Simulation summary

Re(0001)/TaN-terminated TaN(11−21) (ε-TaN type) interface by r2SCAN+rVV10 => work of separation W_sep 3.78 J m⁻², metal–substrate work of adhesion Wa (not exceeding 2σ_metal) 3.78 J m⁻², equilibrium contact angle 80 deg, interface spacing 2.05 angstrom
Ba2ZrO4(001) [I4/mmm]/Cu2CdGeTe4(001) [I-42m] stack by r2SCAN+rVV10 => work of separation W_sep 0.77 J m⁻², shortest distance across the interface 1.90 angstrom, dipole potential step across the interface -1.87 eV
Ag2O(110) [Pn-3m]/SiO2(01-11) [P3_221] stack by r2SCAN+rVV10 => work of separation W_sep 1.60 J m⁻², shortest distance across the interface 1.61 angstrom, dipole potential step across the interface -1.34 eV
SnSb2Te4(0001) [R-3m]/Si(110) [Fd-3m] stack, coincidence cell 3 by r2SCAN+rVV10 => work of separation W_sep 0.908 J m⁻², shortest distance across the interface 2.59 angstrom, dipole potential step across the interface -0.206 eV
CuPd(110)/α-MoB-type WB(110) interface by r2SCAN+rVV10 => work of separation W_sep 3.37 J m⁻², metal–substrate work of adhesion Wa (not exceeding 2σ_metal) 3.37 J m⁻², equilibrium contact angle 43 deg, interface spacing 1.67 angstrom
PrCd(100) [Pm-3m]/TiC(100) [Fm-3m] stack by r2SCAN+rVV10 => work of separation W_sep 2.13 J m⁻², shortest distance across the interface 2.54 angstrom, Φ(PrCd) − Φ(TiC) -1.77 eV
TiN(001)/K-terminated cubic perovskite-type KMgF3(001) interface by r2SCAN+rVV10 (remark: the interface didn't stay intact; this method failed a lab check: a work of adhesion's change between two substrates) => work of separation W_sep 0.34 J m⁻², metal–substrate work of adhesion Wa (not exceeding 2σ_metal) 0.34 J m⁻², equilibrium contact angle 144 deg
IrSi(101) [Pnma]/NiTe2(0001) [P-3m1] stack by r2SCAN+rVV10 => work of separation W_sep 1.17 J m⁻², shortest distance across the interface 2.66 angstrom, Φ(IrSi) − Φ(NiTe2) 0.49 eV
Al(111)/rutile-type IrO2(101) interface by r2SCAN+rVV10 (remark: this method failed its lab check) => work of separation W_sep 4.11 J m⁻², metal–substrate work of adhesion Wa (not exceeding 2σ_metal) 2.06 J m⁻², equilibrium contact angle 0 deg
P-3m1 Pr2O2Se(0001) on P63/mmc MoTe2(0001) by r2SCAN+rVV10 => work of separation W_sep 0.376 J m⁻², shortest distance across the interface 3.17 angstrom, dipole potential step across the interface -0.105 eV
SnSe(010) [Cmcm]/Ba2PdF6(100) [Cmce] stack by r2SCAN+rVV10 => work of separation W_sep 0.414 J m⁻², shortest distance across the interface 2.40 angstrom, dipole potential step across the interface -0.0764 eV
Co(0001) [P6_3/mmc]/Ti3InN(100) [Pm-3m] stack by r2SCAN+rVV10 => work of separation W_sep 3.74 J m⁻², shortest distance across the interface 2.03 angstrom, Φ(Co) − Φ(Ti3InN) 1.44 eV
Cu3Al(021) [Pmmn]/CaZn2As2(0001) [P-3m1] stack, coincidence cell 2 by r2SCAN+rVV10 (remark: this method failed a lab check: work of separation) => work of separation W_sep 1.36 J m⁻²
R-3m Sb(0001) on Fd-3m Bi2Ir2O7(111) by r2SCAN+rVV10 => work of separation W_sep 0.98 J m⁻², shortest distance across the interface 2.59 angstrom, Φ(Sb) − Φ(Bi2Ir2O7) 0.17 eV
Bi4Ge3O12(100) [I-43d]/LiCl(100) [Fm-3m] stack by r2SCAN+rVV10 => work of separation W_sep 0.42 J m⁻², shortest distance across the interface 1.84 angstrom, dipole potential step across the interface 0.11 eV
Ni3Se2(10-11) [R32]/TeO2(101) [P4_12_12] stack by r2SCAN+rVV10 (remark: this method failed a lab check: work of separation) => work of separation W_sep 0.495 J m⁻²